r²SCAN with HSE06 band edges predicts that Fe_Hf in Hf2N2O [I4/mmm] has a charge-state transition level (0/−1) referenced to the VBM of 1.30 eV, a charge-state transition level (0/−1) under the CBM of 1.73 eV and a charge-state transition level (−1/−2) referenced to the VBM of 2.77 eV.
HSE06 gives Al vacancy in GaAlSb2 [I-42d] (remark: further charges may be stable) a charge-state transition level (+1/−1) referenced to the VBM of 0.23 eV and a charge-state transition level (+1/−1) under the CBM of 1.19 eV.
r²SCAN with HSE06 band edges gives Sn_Bi in Bi6HfO16P2 [C2] (crystallographic site 4c, frac. coords. [0.01, 0, 0.35]) a charge-state transition level (+1/0) referenced to the VBM of 1.93 eV, a charge-state transition level (+1/0) under the CBM of 2.18 eV, a charge-state transition level (0/−1) referenced to the VBM of 1.99 eV and a charge-state transition level (0/−1) under the CBM of 2.13 eV.
r2SCAN predicts that V_Si in beta-silicon nitride [P6_3/m] (remark: v_Si(-4) may not be converged; v_Si can rearrange into a lower defect) has a charge-state transition level (−3/−4) referenced to the VBM of 2.85 eV.
r²SCAN with HSE06 band edges predicts that H_i in ordered Cd0.25Zn0.75S [P-43m] has a charge-state transition level (+1/−1) referenced to the VBM of 2.15 eV and a charge-state transition level (+1/−1) under the CBM of 0.79 eV.
DD-RSH-CAM gives C_O in cubic magnesium peroxide a charge-state transition level (+2/+1) referenced to the VBM of 1.93 eV and a charge-state transition level (+2/+1) under the CBM of 7.35 eV.
r2SCAN predicts that Br_O in amorphous O0.6667Ti0.3333 (averaged over sites) (remark: the same calculation in HSE06 failed its lab check; a learned potential made the glass) has a charge-state transition level (+1/0) referenced to the VBM of 2.78 eV, a charge-state transition level (0/−1) referenced to the VBM of 2.94 eV and a charge-state transition level (+1/−1) referenced to the VBM of 2.87 eV.
r²SCAN with HSE06 band edges predicts that V_H in H7LiMg2Ru [P6_3/mmc] (2c site (1/3, 2/3, 0.25)) (remark: further charges may be stable) has a charge-state transition level (+1/0) referenced to the VBM of 3.38 eV, a charge-state transition level (+1/0) under the CBM of 1.17 eV, a charge-state transition level (0/−1) referenced to the VBM of 3.68 eV and a charge-state transition level (0/−1) under the CBM of 0.86 eV.